Calculated properties

1. W2MnCl10 in C2/c: r2SCAN+U+rVV10 net moment 0.00 μB per atom
2. PuSi2 in Cmmm: HISS net moment 0.00 μB per atom
3. FeCo2 in C2/c, uniaxially strained by +2.4% along [010]: vdW-DF2 net moment 1.88 μB per atom
4. TiNiAs in P-62m: DFT-r2SCAN net moment 0.00 μB per atom
5. Cu3SbS4 in Pmn21: r2SCAN+rVV10 net moment 0.00 μB per atom
6. Rh4Ga2FeMnO12 in P-6m2: r2SCAN+U net moment 0.00 μB per atom
7. Al3Dy2Si2 in C2/m: DFT-r2SCAN (remark: 4f moments left out) net moment 0.00 μB per atom
8. IrCeAsN in P4/nmm: DFT-r2SCAN net moment 0.00 μB per atom
9. VTiMoS6 in P3m1, on the lattice of WTiMoS6: HSE06+D3(BJ) net moment 0.11 μB per atom
10. NbTa2Te6 in C2/m: r2SCAN+rVV10 net moment 0.00 μB per atom
11. V3W3Cr2 in Immm: DFT-r2SCAN net moment 0.00 μB per atom
12. Gd2Te3 in Pnma: DFT-r2SCAN (remark: the magnetic order is undecided) net moment 0.00 μB per atom
13. SnPbO4 in Cmmm: DFT-HSE06 net moment 0.00 μB per atom
14. CrPdSe3 in P2/m: HSE06+D3 (remark: the magnetic order is undecided) net moment 0.60 μB per atom
15. AlMn4Zr in F-43m: DFT-r2SCAN net moment 0.00 μB per atom
16. Pd2Ni13Ta5 in I4/mmm: DFT-r2SCAN net moment 0.00 μB per atom
17. MoK2CsS4 in Fmm2: r2SCAN+rVV10 net moment 0.00 μB per atom
18. NiCa3Sr in P-1: r2SCAN+rVV10 net moment 0.04 μB per atom
19. Ga2CoO5 in C2/m: r2SCAN+U net moment 0.00 μB per atom
20. ordered Hf0.5Zr0.5O2 in P-4m2: r2SCAN+rVV10 net moment 0.00 μB per atom
21. Hg4MnAl2Te8 in I-4m2: r2SCAN+rVV10 net moment 0.00 μB per atom
22. Eu3AsBr3 in Pm-3m: r2SCAN+rVV10 net moment 3.00 μB per atom
23. MoPt2S4Te2 in C2/m: DFT-r2SCAN net moment 0.22 μB per atom
24. MoNi2O6 in P1: r2SCAN+U (remark: the magnetic order is undecided) net moment 0.04 μB per atom